Computed values

formula, space group, method, result
AlPt3Fe2, Cmmm, r2SCAN, elastic constant (C44) 95.4 GPa; elastic constant (C55) 93.1 GPa; elastic constant (C66) 150 GPa
InPt2Ca8, C2/m, r2SCAN, elastic constant (C46) -2.8 GPa
In6ScLa5, Immm, r2SCAN, elastic constant (C44) 42.4 GPa; elastic constant (C55) 4.4 GPa; elastic constant (C66) 38.8 GPa
In2Ca2O5, Pnma, r2SCAN, elastic constant (C44) 53.3 GPa; elastic constant (C55) 37.3 GPa; elastic constant (C66) 45.1 GPa
AlFeSi, I4mm, r2SCAN, elastic constant (C11) 233 GPa; elastic constant (C12) 141 GPa; elastic constant (C13) 115 GPa; elastic constant (C33) 267 GPa; elastic constant (C44) 169 GPa; elastic constant (C66) 131 GPa
MnTi3N, Cmcm, r2SCAN, elastic constant (C44) 90.8 GPa; elastic constant (C55) 87.6 GPa; elastic constant (C66) 37.1 GPa
ordered NiGa0.25Al0.75, R3, r2SCAN, elastic constant (C15) 0.0 GPa
Th2BO8P, P21/c, r2SCAN, elastic constant (C44) 57.3 GPa; elastic constant (C55) 73.0 GPa; elastic constant (C66) 79.1 GPa; elastic constant (C15) -30.3 GPa; elastic constant (C25) -15.6 GPa; elastic constant (C35) -20.8 GPa
Al4Au4Mg5, I4/m, r2SCAN, elastic constant (C16) -6.5 GPa
Ni2ZrY, P21/m, r2SCAN, elastic constant (C44) 34.5 GPa; elastic constant (C55) 21.1 GPa; elastic constant (C66) 45.2 GPa; elastic constant (C15) 4.1 GPa; elastic constant (C25) 6.6 GPa; elastic constant (C35) -4.0 GPa
MgMnCl6, C2, r2SCAN+U+rVV10, elastic constant (C11) 52.4 GPa; elastic constant (C12) 16.9 GPa; elastic constant (C13) 5.9 GPa; elastic constant (C22) 54.0 GPa; elastic constant (C23) 4.7 GPa; elastic constant (C33) 26.2 GPa
NbS2Br2, C2/m, r2SCAN+rVV10, elastic constant (C44) 8.4 GPa; elastic constant (C55) 4.5 GPa; elastic constant (C66) 41.7 GPa; elastic constant (C15) -0.2 GPa; elastic constant (C25) -1.4 GPa; elastic constant (C35) -0.1 GPa